Calculated properties

1. orthorhombic Hf2NbTa2C5 (Imm2, orthorhombic): PET-OMAD-S (machine-learned potential) conventional cell volume 228.3 Å³, number of formula units Z 2, volume per atom 11.42 Å³
2. Ba2ZrSnO6 (Fm-3m): GGA-PBE conventional cell volume 596.4 Å³, number of atoms in the cell 40
3. cubic KMn7O12 (Im-3, cubic): PBE+U conventional cell volume (40 atoms) 418.8 Å³, volume per atom 10.47 Å³
4. monoclinic tantalum pentachloride (C2/m, monoclinic): revPBE+D3 conventional cell volume 1896 Å³, number of formula units Z 12, volume per atom 26.33 Å³
5. InTa2N2 (P21/c): r²SCAN conventional cell volume 1095 Å³, number of atoms in the cell 80
6. tetragonal SrOsPH (P4/nmm, tetragonal): r2SCAN+rVV10 conventional cell volume (Z = 2) 136.6 Å³
7. triclinic CuCdHgAs2O8 (P1, triclinic): GGA-PBEsol conventional cell volume 180.4 Å³, number of atoms in the cell 13
8. monoclinic InUCl5 (C2/c, monoclinic): r2SCAN+U conventional cell volume (28 atoms) 1003 Å³, volume per atom 35.81 Å³
9. HfZrO4 (P21): GGA-PBEsol conventional cell volume 137.5 Å³, number of atoms in the cell 12, volume per atom 11.46 Å³
10. monoclinic SmMoO4Cl (C2/m, monoclinic): r2SCAN+rVV10 conventional cell volume 502.3 Å³, number of formula units Z 4
11. cubic RhPdCuGa (F-43m, cubic): r²SCAN conventional cell volume 213.1 Å³, number of atoms in the cell 16
12. tetragonal Ag5CoAl4 (P4/mmm, tetragonal): r²SCAN conventional cell volume 158.9 Å³, number of atoms in the cell 10
13. Tl2InGaTe4 (I-42m): r2SCAN+rVV10 conventional cell volume 510.7 Å³, number of formula units Z 2
14. rhombohedral antimony triselenide (R-3m, rhombohedral): r²SCAN conventional cell volume (hexagonal axes, Z = 3) 425.1 Å³
15. cubic aluminum monotelluride (Fm-3m, cubic): GGA-PBEsol conventional cell volume 193.6 Å³, number of atoms in the cell 8
16. LiScGeO4 (Pnma): r²SCAN conventional cell volume (28 atoms) 316.7 Å³, volume per atom 11.31 Å³